DFT results

Crystal	Space group	Method	Result
MgNb2Co3Sb3	Cc	r²SCAN	per-atom electron population of the occupied Nb(4d) states 4.3; barycentre of the filled part of the Nb 4d band referenced to the valence band edge E_v -2.33 eV; per-atom electron population of the occupied Co(3d) states 8.1; barycentre of the filled part of the Co 3d band referenced to the valence band edge E_v -1.55 eV; per-atom electron population of the occupied Sb(5s) states 1.5; barycentre of the filled part of the Sb 5s band referenced to the valence band edge E_v -10.12 eV
V3Ru4Ge	Pmmm	r²SCAN	per-atom electron population of the occupied V(3d) states 3.8; occupied V 3d band centre relative to E_F -2.75 eV; per-atom electron population of the occupied Ru(4d) states 7.4; occupied Ru 4d band centre relative to E_F -3.50 eV; per-atom electron population of the occupied Ge(4s) states 1.3; occupied Ge 4s band centre relative to E_F -10.49 eV
Nb6W2Mo	C2/m	r²SCAN	per-atom electron population of the occupied Nb(4d) states 4.2; occupied Nb 4d band centre relative to E_F -1.84 eV; per-atom electron population of the occupied W(5d) states 4.9; occupied W 5d band centre relative to E_F -2.05 eV; per-atom electron population of the occupied Mo(4d) states 5.2; occupied Mo 4d band centre relative to E_F -2.13 eV
TlRa2BiO6	I4/m	r²SCAN	per-atom electron population of the occupied Bi(6p) states 1.2; barycentre of the filled part of the Bi 6p band referenced to the valence band edge E_v -3.64 eV; per-atom electron population of the occupied O(2p) states 5.1; barycentre of the filled part of the O 2p band referenced to the valence band edge E_v -1.40 eV
Pt2AgAu	R-3m	r²SCAN	per-atom electron population of the occupied Pt(5d) states 9.1; occupied Pt 5d band centre relative to E_F -2.78 eV; per-atom electron population of the occupied Ag(4d) states 9.8; occupied Ag 4d band centre relative to E_F -4.41 eV; per-atom electron population of the occupied Au(5d) states 9.7; occupied Au 5d band centre relative to E_F -4.19 eV
Ca2CoNb2O8	C2/c	r2SCAN+U	per-atom electron population of the occupied Co(3d) states 7.1; barycentre of the filled part of the Co 3d band referenced to the valence band edge E_v -2.49 eV; per-atom electron population of the occupied Nb(4d) states 2.5; barycentre of the filled part of the Nb 4d band referenced to the valence band edge E_v -3.99 eV; per-atom electron population of the occupied O(2p) states 5.0; barycentre of the filled part of the O 2p band referenced to the valence band edge E_v -2.66 eV
Ca2YMgO	P4/mmm	r²SCAN	per-atom electron population of the occupied Y(4d) states 2.2; occupied Y 4d band centre relative to E_F -1.69 eV; per-atom electron population of the occupied O(2p) states 5.2; occupied O 2p band centre relative to E_F -5.45 eV
Cs2ReClF6	C2/m	r²SCAN	per-atom electron population of the occupied Cs(5p) states 6.0; barycentre of the filled part of the Cs 5p band referenced to the valence band edge E_v -6.80 eV; per-atom electron population of the occupied Re(5d) states 4.0; barycentre of the filled part of the Re 5d band referenced to the valence band edge E_v -5.06 eV; per-atom electron population of the occupied Cl(3p) states 5.8; barycentre of the filled part of the Cl 3p band referenced to the valence band edge E_v -0.52 eV
MnScSe3	R-3	r²SCAN	per-atom electron population of the occupied Mn(3d) states 5.3; occupied Mn 3d band centre relative to E_F -3.34 eV; per-atom electron population of the occupied Sc(3d) states 1.6; per-atom electron population of the occupied Se(4p) states 4.7; occupied Se 4p band centre relative to E_F -2.66 eV
RbAgTeCl6	P312	r2SCAN+rVV10	per-atom electron population of the occupied Rb(4p) states 6.0; barycentre of the filled part of the Rb 4p band referenced to the valence band edge E_v -9.48 eV; per-atom electron population of the occupied Ag(4d) states 9.9; barycentre of the filled part of the Ag 4d band referenced to the valence band edge E_v -1.40 eV; per-atom electron population of the occupied Te(5s) states 2.0; barycentre of the filled part of the Te 5s band referenced to the valence band edge E_v -10.84 eV
La2Ni2GeP	P-6m2	r²SCAN	per-atom electron population of the occupied Ge(4s) states 1.4; occupied Ge 4s band centre relative to E_F -8.52 eV; per-atom electron population of the occupied Ge(4p) states 3.2; occupied Ge 4p band centre relative to E_F -2.31 eV; per-atom electron population of the occupied P(3p) states 3.9; occupied P 3p band centre relative to E_F -3.32 eV
Li5CoF8	Cmmm	r2SCAN+U	per-atom electron population of the occupied Co(3d) states 7.0; barycentre of the filled part of the Co 3d band referenced to the valence band edge E_v -1.67 eV; per-atom electron population of the occupied F(2p) states 5.7; barycentre of the filled part of the F 2p band referenced to the valence band edge E_v -2.48 eV
BaGaH5	P21	r²SCAN	per-atom electron population of the occupied H(1s) states 1.3; barycentre of the filled part of the H 1s band referenced to the valence band edge E_v -2.10 eV
C8H24N2O4S	P42/nmc	r2SCAN+rVV10	per-atom electron population of the occupied C(2p) states 3.1; barycentre of the filled part of the C 2p band referenced to the valence band edge E_v -5.35 eV; per-atom electron population of the occupied H(1s) states 0.6; barycentre of the filled part of the H 1s band referenced to the valence band edge E_v -5.50 eV; per-atom electron population of the occupied O(2p) states 4.9; barycentre of the filled part of the O 2p band referenced to the valence band edge E_v -2.21 eV
Ag8SeS2	C2/m	r²SCAN	per-atom electron population of the occupied Ag(4d) states 9.8; occupied Ag 4d band centre relative to E_F -4.22 eV; per-atom electron population of the occupied Se(4p) states 4.8; occupied Se 4p band centre relative to E_F -2.79 eV; per-atom electron population of the occupied S(3p) states 4.9; occupied S 3p band centre relative to E_F -3.09 eV
Sr2Cu	Pnma	r2SCAN+rVV10	per-atom electron population of the occupied Cu(3d) states 9.9
Sc3RhAl3Ge2	P-62m	r²SCAN	per-atom electron population of the occupied Sc(3d) states 1.9; occupied Sc 3d band centre relative to E_F -2.37 eV; per-atom electron population of the occupied Rh(4d) states 8.4; occupied Rh 4d band centre relative to E_F -3.32 eV; per-atom electron population of the occupied Al(3p) states 2.3; occupied Al 3p band centre relative to E_F -3.93 eV
Rb4OI2	I4/mmm	r2SCAN+rVV10	per-atom electron population of the occupied Rb(4p) states 6.0; barycentre of the filled part of the Rb 4p band referenced to the valence band edge E_v -11.85 eV; per-atom electron population of the occupied O(2p) states 5.4; barycentre of the filled part of the O 2p band referenced to the valence band edge E_v -0.54 eV; per-atom electron population of the occupied I(5p) states 5.7; barycentre of the filled part of the I 5p band referenced to the valence band edge E_v -3.68 eV
MgPt4CuGa2	R-3m	r²SCAN	per-atom electron population of the occupied Ga(4p) states 2.5; occupied Ga 4p band centre relative to E_F -4.72 eV
Ba2CuGa3Sn4	P-4m2	r²SCAN	per-atom electron population of the occupied Ba(5p) states 6.0; occupied Ba 5p band centre relative to E_F -14.17 eV; per-atom electron population of the occupied Cu(3d) states 9.8; occupied Cu 3d band centre relative to E_F -2.80 eV; per-atom electron population of the occupied Ga(4s) states 1.2; occupied Ga 4s band centre relative to E_F -6.65 eV
Mg2VRh3	P4/mmm	r²SCAN	per-atom electron population of the occupied V(3d) states 3.7; occupied V 3d band centre relative to E_F -2.66 eV; per-atom electron population of the occupied Rh(4d) states 8.6; occupied Rh 4d band centre relative to E_F -2.68 eV
V6CoAu	Pm-3	r²SCAN	per-atom electron population of the occupied V(3d) states 4.0; occupied V 3d band centre relative to E_F -1.74 eV; per-atom electron population of the occupied Co(3d) states 7.8; occupied Co 3d band centre relative to E_F -2.36 eV; per-atom electron population of the occupied Au(5d) states 9.4; occupied Au 5d band centre relative to E_F -6.42 eV
NdCo3Ga2	P6/mmm	r²SCAN	per-atom electron population of the occupied Ga(4p) states 2.4; occupied Ga 4p band centre relative to E_F -3.47 eV
V3Rh4Ga	P21	r²SCAN	per-atom electron population of the occupied Ga(4p) states 2.4; occupied Ga 4p band centre relative to E_F -3.97 eV
MgNbPd2	P4/mmm	r²SCAN	per-atom electron population of the occupied Nb(4d) states 4.2; occupied Nb 4d band centre relative to E_F -2.23 eV; per-atom electron population of the occupied Pd(4d) states 9.4; occupied Pd 4d band centre relative to E_F -3.60 eV
Re3As7	Im-3m	r²SCAN	per-atom electron population of the occupied Re(5d) states 5.9; occupied Re 5d band centre relative to E_F -3.91 eV; per-atom electron population of the occupied As(4s) states 1.7; occupied As 4s band centre relative to E_F -12.22 eV; per-atom electron population of the occupied As(4p) states 3.3; occupied As 4p band centre relative to E_F -4.90 eV
AgCu(BF4)2	P-3m1	r²SCAN	per-atom electron population of the occupied F(2p) states 5.6; barycentre of the filled part of the F 2p band referenced to the valence band edge E_v -7.38 eV
YMoN3	C2/c	r²SCAN	per-atom electron population of the occupied Y(4d) states 1.3; barycentre of the filled part of the Y 4d band referenced to the valence band edge E_v -2.32 eV; per-atom electron population of the occupied Mo(4d) states 3.8; barycentre of the filled part of the Mo 4d band referenced to the valence band edge E_v -3.60 eV; per-atom electron population of the occupied N(2p) states 4.0; barycentre of the filled part of the N 2p band referenced to the valence band edge E_v -2.19 eV
C6H10BF4N3O2	P21	r2SCAN+rVV10	per-atom electron population of the occupied O(2p) states 4.7; barycentre of the filled part of the O 2p band referenced to the valence band edge E_v -2.52 eV; per-atom electron population of the occupied N(2p) states 3.7; barycentre of the filled part of the N 2p band referenced to the valence band edge E_v -6.58 eV; per-atom electron population of the occupied F(2p) states 5.6; barycentre of the filled part of the F 2p band referenced to the valence band edge E_v -4.25 eV
Ag3Sb4Te8	C2/m	r2SCAN+rVV10	per-atom electron population of the occupied Ag(4d) states 9.9; occupied Ag 4d band centre relative to E_F -4.22 eV; per-atom electron population of the occupied Sb(5s) states 1.9; occupied Sb 5s band centre relative to E_F -9.09 eV; per-atom electron population of the occupied Sb(5p) states 2.8; per-atom electron population of the occupied Te(5s) states 1.9
Bi2Ti3(PO4)6	R3	r²SCAN	per-atom electron population of the occupied Bi(6s) states 1.8; barycentre of the filled part of the Bi 6s band referenced to the valence band edge E_v -8.19 eV; per-atom electron population of the occupied Bi(6p) states 1.2; barycentre of the filled part of the Bi 6p band referenced to the valence band edge E_v -4.09 eV; per-atom electron population of the occupied Ti(3d) states 1.9; barycentre of the filled part of the Ti 3d band referenced to the valence band edge E_v -3.93 eV
NdBi2O4Br	P4/mmm	r²SCAN	per-atom electron population of the occupied Nd(5d) states 1.1; barycentre of the filled part of the Nd 5d band referenced to the valence band edge E_v -2.78 eV; per-atom electron population of the occupied Bi(6s) states 1.8; barycentre of the filled part of the Bi 6s band referenced to the valence band edge E_v -8.36 eV; per-atom electron population of the occupied Bi(6p) states 1.4; barycentre of the filled part of the Bi 6p band referenced to the valence band edge E_v -3.33 eV